Calculated properties

tetragonal PrBiTe$_2$Cl$_2$ (P4mm, No. 99) by hybrid DFT (HSE06) (remark: another spin order may be lower) => magnetic moment per formula unit 1.99 μB
cubic AgCr$_4$MnSe$_8$ (F$\bar{4}$3m, No. 216) by DFT (r2SCAN) => magnetic moment per formula unit 16.00 μB
orthorhombic CsAgHfTe$_3$ (Cmcm, No. 63) by DFT (r2SCAN) => magnetic moment per formula unit 0.00 μB
Rb2ZrO3 (C2/m) by r²SCAN+rVV10 => magnetic moment per formula unit 0.00 μB
tetragonal CaSn (P4/mmm, No. 123) by DFT-PBEsol => magnetic moment per formula unit 0.00 μB
orthorhombic NaHoHf$_2$O$_6$ (Imm2, No. 44) by r²SCAN+rVV10 (remark: 4f moments left out) => magnetic moment per formula unit 0.00 μB
Cd2SiAs2Br2 (I-42d) by r²SCAN+rVV10 => magnetic moment per formula unit 0.00 μB
rhombohedral K$_6$MgSi$_8$ (R$\bar{3}$, No. 148) by DFT (r2SCAN) => magnetic moment per formula unit 0.00 μB
monoclinic WSi$_2$ (tungsten disilicide) (C2/c, No. 15) by DFT (r2SCAN) => magnetic moment per formula unit 0.00 μB
trigonal K$_6$Te$_5$ (P31m, No. 157) by DFT-PBE => magnetic moment per formula unit 0.00 μB
Mn2Al5Ga (Pnnm) by MVS (remark: another spin order may be lower) => magnetic moment per formula unit 2.00 μB
hexagonal BaZnAl (P$\bar{6}$m2, No. 187) by DFT (LDA) => magnetic moment per formula unit 0.00 μB
K2EuWO4(PO4) (Ibca) by DFT (r2SCAN) => magnetic moment per formula unit 6.00 μB
monoclinic Zn$_4$N$_2$IBr (P2$_1$, No. 4) by DFT-PBE => magnetic moment per formula unit 0.00 μB
hexagonal ZrTi$_2$B$_6$ (P6/mmm, No. 191) by DFT (r2SCAN) => magnetic moment per formula unit 0.00 μB
tetragonal Fe$_2$Ge$_3$ (P$\bar{4}$c2, No. 116) by revPBE+D3 => magnetic moment per formula unit 0.00 μB
triclinic Pb$_2$MoTe$_2$F$_{26}$ (P$\bar{1}$, No. 2) by r²SCAN+rVV10 => magnetic moment per formula unit 0.00 μB
monoclinic RbP$_2$ON$_3$ (P2$_1$, No. 4) by r²SCAN+rVV10 => magnetic moment per formula unit 0.00 μB
tetragonal BaVMnP$_2$ (I$\bar{4}$m2, No. 119) by DFT-PBEsol (remark: doubtful; another spin order may be lower) => magnetic moment per formula unit 1.35 μB
CO2 (R-3m) by rev-vdW-DF2 => magnetic moment per formula unit 0.00 μB
monoclinic CaCuO$_2$ (P2$_1$/m, No. 11) by r²SCAN+U => magnetic moment per formula unit 0.00 μB
CaMnBi2 (P4/nmm) by DFT-PBE (remark: not the ground state) => magnetic moment per formula unit 3.81 μB
orthorhombic YCuPt$_2$O$_6$ (Cmmm, No. 65) by r²SCAN+U (remark: the magnetic order is undecided) => magnetic moment per formula unit 0.00 μB
Fe3As (P63/mmc) by DFT-PBEsol => magnetic moment per formula unit 6.01 μB